tetragonal FePt3 (space group I4/mmm); r²SCAN; ε″ (interband, 3 eV) 17; ε″ (interband, 5 eV) 5.6
C2H10As2N2O4 (space group C2/c), F on O's site, site 8f at 0.16 0.5 0.52; r2SCAN+rVV10 with HSE06 band edges; ε(+1/0) − Ev 2.39 eV; Ec − ε(+1/0) 2.38 eV; ε(0/−1) − Ev 3.40 eV; Ec − ε(0/−1) 1.37 eV
rhombohedral magnesium telluride (space group R3m), at 1 GPa; r²SCAN; unit-cell parameter a 4.534 Å; c lattice constant 33.26 Å; density 3.835 g/cc; mean nearest-neighbour distance 2.774 Å; shortest bond length from Te to its first coordination sphere 2.772 Å; distance from Te to its farthest first-shell neighbor 2.777 Å [observed: MgTe (wurtzite, P63mc) at ambient pressure: density 3.85 g/cm³]
K3NpS4 (space group P2/c); r2SCAN+rVV10; hole effective mass along the c axis 2.9 mₑ; hole effective mass along the b axis 44 mₑ
CaIr3Ga2 (space group P6/mmm); r²SCAN; DOS at the Fermi level 0.60 per eV per atom
SrCu2Sb2 (space group I4/mmm); r²SCAN; average Bader volume of Sr 20.1 Å3; average Bader volume of Cu 16.4 Å3; average Bader volume of Sb 31.1 Å3
hexagonal TiSTe (space group P-6m2); r2SCAN+D3(BJ)+SOC; net magnetization 0.00 μ_B/atom
monoclinic C4H5N3S (space group P21/c); r2SCAN+rVV10 shifted to the HSE06 gap; refractive index for 589 nm light polarised at an angle of 39° to the a-axis 1.69; refractive index at 589 nm at 15° to the c axis 1.91; index of refraction along b at a wavelength of 589 nm 1.98
Na2GaMoF8 (space group Cmmm); r2SCAN+U shifted to the HSE06 gap; static index of refraction (electronic only) 1.48; ion-clamped dielectric constant 2.18; refractive index n (λ = 589 nm) 1.49; long-wavelength birefringence 0.043; Δn(589 nm) 0.045; constringence 66
monoclinic Nb2Se (space group C2/m); r²SCAN; transition temperature Tc calculated with μ* set to 0.10 4.5 K; transition temperature Tc calculated with μ* set to 0.16 2.0 K
cubic TiCu24Al7 (space group Fm-3m); r²SCAN; net magnetization 0.00 μ_B/atom
rhombohedral BiScF6 (space group R-3); r²SCAN; number of electrons in occupied 6s states per Bi atom 1.9; centre of gravity of the occupied Bi 6s states with respect to the top of the valence band -6.75 eV; number of electrons in occupied 6p states per Bi atom 0.9; centre of gravity of the occupied Bi 6p states with respect to the top of the valence band -4.07 eV; number of electrons in occupied 3d states per Sc atom 1.0; centre of gravity of the occupied Sc 3d states with respect to the top of the valence band -3.19 eV
trigonal Ti10Ga6N (space group P-31m); r²SCAN; net magnetization 0.21 μ_B/atom
Sb2Te3 (space group P-3m1), sheet, 3 layers; r2SCAN+D3(BJ); cleavage energy Ecl 0.31 J m⁻²
monoclinic Si5Ge3Sn2 (space group Cm); HSE06@PBE; computed largest Eg near the Fermi energy 0.580 eV; computed energy gap between occupied and unoccupied states 0.580 eV
orthorhombic AgBiSbS4 (space group Imma); r2SCAN+rVV10 (remark: has imaginary modes; without LO-TO splitting); top zone-centre optical mode 299 1/cm
orthorhombic Pt5Si3 (space group Pbam); r²SCAN; volume 15.1 Å³ per atom
monoclinic Ca4Pt2Zn3 (space group C2/m); r²SCAN; shear modulus 22.8 GPa; E 58.8 GPa; lateral contraction ratio ν 0.29; density 5.83 g/cc; bulk modulus of elasticity 45.2 GPa; universal anisotropy factor AU 0.67
cubic ZnIn5Se8 (space group F-43m); r2SCAN+rVV10; colour parameter L* 57; colour parameter a* -1; yellowness (b*) -8; C* 8
In2BiSb (space group P-4m2); HISS; highest zone-center phonon frequency of the computed cell 175.7 1/cm; mixing enthalpy with respect to F-43m InSb and F-43m InBi 5.754 meV/atom
rhombohedral YSc2N (space group R-3m); r²SCAN; number of electrons in occupied 4d states per Y atom 2.3; EF-referenced center of mass of the occupied Y 4d partial DOS -0.91 eV; number of electrons in occupied 3d states per Sc atom 1.6; EF-referenced center of mass of the occupied Sc 3d partial DOS -2.05 eV; number of electrons in occupied 2p states per N atom 4.2; EF-referenced center of mass of the occupied N 2p partial DOS -4.11 eV
orthorhombic Tb3Au3Ga8 (space group Immm); r²SCAN; bare conduction-electron plasma energy Ep 2.92 eV; minimum principal-axis bare plasma energy ħω_p,min 2.60 eV; energy of the lowest plasmon mode 14.12 eV; total solar absorptance of an opaque surface 38 %; visible transmittance T_vis at a film thickness of 10 nm 13 %; width of the hyperbolic region 0.00 eV
monoclinic FeAlCrO4 (space group C2/c); r2SCAN+U and HSE06; ion-clamped dielectric constant 4.09; phonon contribution to the static permittivity 8.79; refractive index 2.02; linear birefringence 0.106; reflectance in the transparent region below the gap 0.114; high-frequency polarizability α∞ 8.57 Å³ per formula unit
SrZr4N6 (space group Cmcm); r²SCAN; vibrational Helmholtz free energy at 50 K 65 meV/atom; vibrational Helmholtz free energy at 100 K 63 meV/atom; vibrational Helmholtz free energy at 200 K 55 meV/atom; vibrational Helmholtz free energy at 298 K 39 meV/atom; vibrational Helmholtz free energy at 600 K -47 meV/atom; vibrational Helmholtz free energy at 1000 K -216 meV/atom
Zr2Pt2GeSi (space group R3m); PET-OMat-S (machine-learned potential); min. optical phonon freq. at Γ (imag. as negative) 75.86 1/cm
AlxGa1−xSb (x = 0.1875)/Al0.5625Ga0.4375As0.4375Sb0.5625 interface, (001) orientation, at the in-plane lattice constant of GaSb; HSE06 + spin-orbit coupling; conduction-band edge of Al0.5625Ga0.4375As0.4375Sb0.5625 above that of Al0.1875Ga0.8125Sb -0.0170 eV; valence-band edge of Al0.1875Ga0.8125Sb above that of Al0.5625Ga0.4375As0.4375Sb0.5625 0.274 eV; computed Eg(Al0.1875Ga0.8125Sb) 0.800 eV; computed Eg(Al0.5625Ga0.4375As0.4375Sb0.5625) 1.06 eV
cubic Hf2Ni3Al5 (space group Fm-3m); r²SCAN; average energy of a set of vacancies -1.46 eV
tetragonal NpMn2Si2 (space group I4/mmm); r²SCAN; density of states at the Fermi level with spin-orbit coupling 0.29 per eV per atom
cubic VMn2As (space group Fm-3m); r²SCAN; magnetic Curie temperature 2020 K; MFA critical temperature Tc 2630 K; Weiss temperature -2430 K; magnon bandwidth W 858 meV
monoclinic TiCo3P2 (space group C2/m); r²SCAN; largest sphere-integrated spin magnetisation 0.55 μ_B
rhombohedral NaIn2UCl6 (space group R3); r2SCAN+U; convex hull distance ΔE_hull 39 meV/atom; density 3.72 g/cc
tetragonal RhSbO4 (space group I41md); r²SCAN; convex hull distance ΔE_hull 0.0 meV/atom; cohesive energy per atom 4.53 eV atom⁻¹; density 7.15 g/cc; E_form (SOC) -1.300 eV atom⁻¹